Calculations on InGaAl2P2Sb2 (#8) with DFT (PBEsol) yield a volume of the conventional unit cell of 409.0 Å³ and a number of atoms in the cell of 16.
Calculations on Ni2Sc2Se3 (#44) with DFT (r2SCAN) yield a unit cell volume of 276.9 Å³ and a number of atoms in the cell of 14.